First-principles data

| Crystal | Space group | Theory | Remark | Result |
|---|---|---|---|---|
| D1a WNi₄ | - | MACE-MPA-0 (machine-learned potential) | - | unit cell volume (10 atoms) 117.7 Å³ |
| IrPtRu₂Ni₄Si₄ | I4mm | DFT-HSE06 | doubtful: the cells may be in different spin or electronic states, so their differences needn't come from the stated change | unit cell volume 293.5 Å³; number of atoms in the cell 24 |